With r2SCAN+rVV10 with HSE06 band edges, we obtain for the As self-interstitial ($\mathrm{As_{i}}$) in barium magnesium arsenide Ba$_2$MgAs$_2$ [Cmc2$_1$, orthorhombic] a (0/1+) charge transition level above the VBM of 0.69 eV, a (0/1+) charge transition level below the CBM of 0.78 eV, a (1-/0) charge transition level above the VBM of 0.81 eV and a (1-/0) charge transition level below the CBM of 0.65 eV.
With r2SCAN with HSE06 band edges, we obtain for Cu substituting for Si (CuSi) in 3C-SiC a (0/1+) charge transition level above the VBM of 0.29 eV, a (0/1+) charge transition level below the CBM of 1.94 eV, a (1-/0) charge transition level above the VBM of 1.59 eV, a (1-/0) charge transition level below the CBM of 0.64 eV, a (2-/1-) charge transition level above the VBM of 2.21 eV and a (2-/1-) charge transition level below the CBM of 0.02 eV.
Calculations on Si substituting for Ga (SiGa) in Ga$_2$Al$_2$As$_2$O$_9$ [Pbam, orthorhombic] with HSE yield a (0/1+) charge transition level above the VBM of 3.95 eV, a (0/1+) charge transition level below the CBM of 1.05 eV, a (1-/0) charge transition level above the VBM of 3.97 eV and a (1-/0) charge transition level below the CBM of 1.03 eV.
With HSE, we obtain for a vacant Be site (VBe) in cadmium beryllium sulfide CdBeS$_2$ [Pna2$_1$, orthorhombic] (remark: further charges may be stable) a (0/2+) charge transition level above the VBM of 0.79 eV, a (0/2+) charge transition level below the CBM of 2.80 eV, a (2-/0) charge transition level above the VBM of 1.44 eV and a (2-/0) charge transition level below the CBM of 2.16 eV.
With HSE, we obtain for N substituting for O (NO) in lanthanum indium oxide La$_3$InO$_6$ [Cmc2$_1$, orthorhombic] (4a site at (0, 0.47, 0.73)) (remark: further charges may be stable) a (2+/3+) charge transition level above the VBM of 1.11 eV, a (2+/3+) charge transition level below the CBM of 3.17 eV, a (1+/2+) charge transition level above the VBM of 1.59 eV, a (1+/2+) charge transition level below the CBM of 2.69 eV, a (0/1+) charge transition level above the VBM of 2.11 eV and a (0/1+) charge transition level below the CBM of 2.17 eV.
With r2SCAN with HSE06 band edges, we obtain for Sn substituting for In (SnIn) in copper indium tungsten oxide CuInW$_2$O$_8$ [C2/c, monoclinic] (remark: further charges may be stable) a (1-/1+) charge transition level above the VBM of 1.18 eV and a (1-/1+) charge transition level below the CBM of 0.51 eV.
With r2SCAN with HSE06 band edges, we obtain for H at an interstitial site ($\mathrm{H_{i}}$) in Y$_2$(CN$_2$)$_3$ [C2/m, monoclinic] a (1-/1+) charge transition level above the VBM of 2.31 eV and a (1-/1+) charge transition level below the CBM of 1.26 eV.
Calculations on Ge substituting for Zn (GeZn) in B4 ZnO with HSE (remark: further charges may be stable) yield a (1+/2+) charge transition level above the VBM of 2.40 eV, a (1+/2+) charge transition level below the CBM of 0.13 eV and a (0/1+) charge transition level below the CBM of 0.03 eV.
With HSE, we obtain for a Se antisite on the Zn site (SeZn) in defect chalcopyrite ZnGa$_2$Se$_4$ a (2-/1-) charge transition level above the VBM of 1.91 eV and a (2-/1-) charge transition level below the CBM of 0.61 eV.
With r2SCAN+rVV10 with HSE06 band edges, we obtain for Bi substituting for S (BiS) in 2H-WS$_2$ a (1-/0) charge transition level above the VBM of 0.30 eV.
Calculations on Al on Zn's site in Cs3ZnH5 [I4/mcm] with HSE (remark: further charges may be stable) yield a (0/1+) charge transition level above the VBM of 3.10 eV, a (0/1+) charge transition level below the CBM of 0.61 eV, a (1-/0) charge transition level above the VBM of 3.17 eV and a (1-/0) charge transition level below the CBM of 0.53 eV.
Calculations on the Li self-interstitial ($\mathrm{Li_{i}}$) in lithium tantalum oxide Li$_7$TaO$_6$ [R3, rhombohedral] with DD-RSH-CAM (remark: further charges may be stable) yield a (0/1+) charge transition level above the VBM of 6.51 eV and a (0/1+) charge transition level below the CBM of 1.67 eV.